Computed values

Compound	Symmetry	Case	Method	Remark	Result
lanthanum platinum germanide (LaPtGe)	I41md, #109	-	PBEsol + spin-orbit coupling	-	Drude plasma frequency 2.9 eV; vF,rms 0.35 ×10⁶ m/s; Allen–Dynes logarithmically averaged phonon energy 8.8 meV; Allen–Dynes root-mean-square phonon frequency ω2 11 meV; λ⟨ω²⟩ 100 meV²; median phonon energy weighted by α²F(ω)/ω 8.3 meV
TaGeSb	P4/nmm	-	PET-OMAD-S (machine-learned potential)	-	volume per atom 19 A^3/atom
La-Al-Sn compound LaAlSn	I41md, #109	-	r2SCAN meta-GGA	-	total solar absorptance of an opaque surface 47 %; luminous transmittance of a 10 nm thick film 31 %; hyperbolic window width 0.00 eV; average interband dielectric loss factor ε″ over the 800–2500 nm band 37
scandium copper germanide (Sc3Cu4Ge4)	Immm, #71	-	r2SCAN+rVV10	-	volume per atom 16 A^3/atom
Pd-Pt-Cu compound PdPt6Cu	Fm-3m, #225	(111) slab	r2SCAN meta-GGA	-	γ_surf 1.7 J/m²
calcium titanium tin oxide (CaTi4Sn3O12)	P-1, #2	-	DFT (PBEsol)	-	ρ 4.63 g/cc
cobalt indium oxide (Co4InO8)	Cm, #8	-	r2SCAN+U	-	electron effective mass at 10° from c* 0.75 m_0; electron effective mass along [010] 0.99 m_0; electron effective mass at 10° from the a axis 1.0 m_0
yttrium cobalt ruthenium phosphide (YCoRuP2)	I-4m2, #119	-	r2SCAN meta-GGA	-	Y 4d electron count per atom (filled states) 2.3; DOS-weighted average of E − EF over occupied Y 4d states -3.57 eV; Co 3d electron count per atom (filled states) 8.0; DOS-weighted average of E − EF over occupied Co 3d states -2.25 eV; Ru 4d electron count per atom (filled states) 7.5; DOS-weighted average of E − EF over occupied Ru 4d states -3.54 eV
PbSrSO6	P312, #149	-	TASK	-	effective mass of electrons 0.61 m_0
strontium nickel oxide (Sr3Ni2O6)	R-3c, #167	(10-11) slab, half a plane of Ni termination above O	r2SCAN+U	-	γ_avg 1.34 J/m²; filled surface-state position with respect to the VB maximum 0.54 eV; unoccupied surface-state position below the conduction band edge 0.61 eV; mean tensile surface stress τ (in-plane average) 0.8 N/m
Zr3Al3C5(0001)/SrZnO2(100), fit 2	-	-	r2SCAN+rVV10 with HSE06 band edges	this method failed a lab check: a barrier's change between two metals on one substrate	Ec − EF at the interface 1.94 eV; EF − Ev at the interface 1.92 eV
RbAg2PS4	I-42m	-	r2SCAN+rVV10	-	zz component of the Rb electric-field-gradient tensor in its principal axis system 0.47 ×10²¹ V/m²; Rb quadrupolar asymmetry parameter ηQ 0.00; Rb quadrupolar coupling constant CQ (absolute value) 1.53 MHz; maximum rubidium nuclear quadrupole resonance (NQR) frequency 0.763 MHz; zz component of the Ag electric-field-gradient tensor in its principal axis system 8.31 ×10²¹ V/m²; Ag quadrupolar asymmetry parameter ηQ 0.00
ordered Y3AsTe1.5S0.5	C2/m, #12	-	r2SCAN+rVV10	-	N_4d(EF) of Y in states/(eV·Y atom) 0.55; N_4s(EF) of As in states/(eV·As atom) 0.005; N_4p(EF) of As in states/(eV·As atom) 0.051; N_5s(EF) of Te in states/(eV·Te atom) 0.004; N_5p(EF) of Te in states/(eV·Te atom) 0.072; N_3p(EF) of S in states/(eV·S atom) 0.044
barium lanthanum sulfide (Ba2LaS3)	C2/m, #12	-	r2SCAN+rVV10	-	interband ε2 at 3 eV 0.15; interband ε2 at 5 eV 4.5
Ba3Hf2VO9	C2/m	-	HSE06 hybrid DFT	-	theoretical energy gap 2.7 eV
Ti-W-Ga compound Ti3WGa2	P4/mmm, #123	-	r2SCAN meta-GGA	-	shear modulus 62.2 GPa; E 163 GPa; ν 0.31; ρ 8.19 g/cc; bulk modulus (K) 147 GPa; A^U 1.0
junction between In0.625Ga0.375As and In0.4375Al0.3125Ga0.25As on a (001) InP substrate	-	-	HSE06 + spin-orbit coupling	-	conduction band offset Ec(In0.4375Al0.3125Ga0.25As) − Ec(In0.625Ga0.375As) 0.386 eV; valence band offset Ev(In0.625Ga0.375As) − Ev(In0.4375Al0.3125Ga0.25As) 0.172 eV; theoretical band gap of In0.625Ga0.375As 0.536 eV; theoretical band gap of In0.4375Al0.3125Ga0.25As 1.09 eV
ZnIn2Se4(100) on top of ZnSe(100), fit 2	-	-	r2SCAN+rVV10 with HSE06 band edges	-	valence band offset Ev(ZnIn2Se4) − Ev(ZnSe) -0.126 eV; conduction band offset Ec(ZnIn2Se4) − Ec(ZnSe) -0.652 eV
calcium nickel boride (Ca2Ni3B6)	Cmmm, #65	-	r2SCAN meta-GGA	-	theoretical energy gap 0.0 eV
Mn-Ru compound Mn5Ru	Cmmm, #65	-	r2SCAN meta-GGA	-	logarithmic derivative of the magnetic moment with respect to volume 0.68; bulk modulus (K) 105 GPa
Cr2AlSi3	P4mm	-	r2SCAN meta-GGA	metallic, and in good metals electrons carry most of the heat	Pugh's ratio B/G 1.46; longitudinal speed of sound 8.58 km s⁻¹; shear wave velocity 5.13 km s⁻¹; average acoustic velocity 5.68 km s⁻¹; Debye characteristic temperature 736 K; minimum lattice thermal conductivity 2.0 W m⁻¹ K⁻¹
Mn-Ni-Ga compound MnNi4Ga3	R-3m, #166	-	r2SCAN meta-GGA	-	elastic stiffness constant C11 281 GPa; elastic stiffness constant C12 127 GPa; elastic stiffness constant C13 101 GPa; elastic stiffness constant C33 311 GPa; elastic stiffness constant C44 45.8 GPa; elastic stiffness constant C14 -40.6 GPa
AgSm3SiS7	P63, #173	-	r2SCAN shifted to the HSE06 gap	4f levels left out	photon energy at which the direct absorption coefficient reaches 1 μm⁻¹ 3.14 eV; theoretical blueshift of the absorption onset from the bandgap 0.51 eV; photon energy at which the direct absorption coefficient reaches 10 μm⁻¹ 3.75 eV; α_direct at λ = 589 nm 0.00 per μm; limiting efficiency of a 0.5-micrometre-thick solar cell based on the direct absorption spectrum 3.5 %
CaBeSiO4	Cc	-	r2SCAN meta-GGA	-	high-frequency relative permittivity 2.83; lowest optical phonon frequency at Γ 115 cm-1; highest Γ-point phonon frequency including LO–TO splitting 1072 cm-1
CoRuIr2	I4/mmm	-	r2SCAN meta-GGA	-	interband ε2 at 3 eV 21; interband ε2 at 5 eV 7.4
cesium lanthanum cerium sulfide (Cs2La2CeS6)	C2/m, #12	at 300 K	r2SCAN+rVV10	-	lattice thermal conductivity along the a axis 2.7 W m⁻¹ K⁻¹; κL,b 2.4 W m⁻¹ K⁻¹; lattice thermal conductivity κl in the c direction 1.4 W m⁻¹ K⁻¹
LT-zirconium molybdate	-	+1% uniaxial strain along [010]	HSE06 hybrid DFT	-	theoretical direct gap Eg,dir 4.813 eV
sodium calcium scandium telluride (NaCa2ScTe4)	P2/m, #10	-	r2SCAN+rVV10	-	Bader partial charge averaged over Na sites 0.84 e; Bader partial charge averaged over Ca sites 1.46 e; Bader partial charge averaged over Sc sites 1.74 e; Bader partial charge averaged over Te sites -1.38 e
aluminium vanadate	I-4, #82	-	r2SCAN meta-GGA	-	elastic stiffness constant C16 -3.0 GPa
Pm-3m TiIr3(111) on R-3c AlF3(0001)	-	-	r2SCAN+rVV10	-	closest atomic contact across the interface 2.00 Å; interface dipole barrier -2.55 eV
ZrMoCSi	R3m, #160	at 3 GPa	LAK	-	N(E) within ~0.2 eV of EF 0.265 states/eV per atom; avg. Fermi velocity vF 3.086 10⁵ m/s
Cd3In2S6	R3	-	r2SCAN+rVV10	-	formation energy relative to the convex hull 60 meV atom⁻¹; cohesive energy per atom 3.27 eV per atom; ρ 4.46 g/cc